Calculated properties

formula, space group, functional, elastic constant (C11) [GPa], elastic constant (C12) [GPa], elastic constant (C13) [GPa], elastic constant (C22) [GPa], elastic constant (C23) [GPa], elastic constant (C33) [GPa]
cubanite (CuFe2S3), Pnma, r2SCAN, 113, 46.0, 48.3, 108, 55.5, 110